Computed values

Task: estimate the DFT (r2SCAN) result for La3Ag3Al (#12).
Answer: saturation magnetization 0.046 T and spin polarisation at the Fermi level 4 %

Q: What does DFT (r2SCAN) give for FeNi (C2/m)?
A: The saturation magnetization is 1.81 T and the spin polarisation at the Fermi level is -55 %.
Experiment gives FeNi (Fm-3m) a saturation magnetisation of 1.6 T (300 K, saturation flux density, quasi-static).